Simulation summary

* SnLiKF6 (P-31c): r2SCAN shifted to the HSE06 gap lowest photon energy with direct absorption coefficient α_dir ≥ 1 μm⁻¹ 8.29 eV, calculated absorption onset energy minus bandgap 0.23 eV, lowest photon energy with direct absorption coefficient α_dir ≥ 10 μm⁻¹ 8.57 eV, direct contribution to the absorption coefficient at 589 nm 0.00 per μm, ideal solar conversion efficiency of a 0.5 micron thick PV cell without phonon-assisted absorption 0.0 %